Q: What does r²SCAN+rVV10 give for the Ni (111)–β-YF3-structured YF₃ (010) interface (remark: this method failed a lab check: a work of adhesion's change between two substrates)?
A: The ideal work of separation (W_sep) is 0.480 J m⁻², the W_adh (upper limit 2 × metal surface energy) is 0.475 J m⁻² and the contact angle θ is 144 deg.

Q: What does r²SCAN with HSE06 band edges give for Cl on O's site in BaZn(BO3)F (P-6) (in the growth that favours it most)?
A: The ΔHf (EF = E_VBM + Eg/2) is 2.68 eV.

Task: estimate the r2SCAN result for monoclinic CaBiVO₅ (No. 14).
Answer: electric field gradient Vzz at Ca -2.26 ×10²¹ V/m², calcium electric field gradient (EFG) asymmetry parameter 0.44, magnitude of CQ(Ca) 2.23 MHz, max. NQR freq. (Ca) 0.467 MHz, electric field gradient Vzz at Bi -67.0 ×10²¹ V/m² and bismuth electric field gradient (EFG) asymmetry parameter 0.37

Task: estimate the r²SCAN shifted to the HSE06 gap result for rhombohedral Li₇NpSe₆ (No. 146).
Answer: long-wavelength refractive index 2.51, optical permittivity ε_opt 6.31, RI at 589 nm 2.59, long-wavelength Δn 0.123, double refraction for 589 nm light 0.556 and direct absorption edge (α = 1 μm⁻¹) 1.40 eV

Task: estimate the r²SCAN+U result for AgPdCrO4 (Imma) (at 300 K).
Answer: phonon thermal conductivity (κph) 6.6 W/m·K, lattice thermal conductivity κl in the absence of isotopic disorder 6.7 W/m·K, κL at 100 nm grain size 4.8 W/m·K, lattice component of thermal diffusivity 2.5 mm²/s, volumetric heat capacity at constant volume 2.67 MJ/(m³ K) and specific-heat-weighted anharmonic phonon linewidth in percent of frequency 1.2

Task: estimate the HSE06 result for cubic Mg₆Tl₂N (No. 225).
Answer: DOS near EF (about ±0.2 eV) 0.383 states/eV per atom

Q: What does r²SCAN+U give for SrLaTi2O6 (I-42m)?
A: The formation energy per atom is -3.5 eV/atom.

Q: What does r2SCAN give for the (101) face of orthorhombic Dy₂Au₃Ga₅ (No. 72)?
A: The surface energy per unit area is 1.0 J m⁻².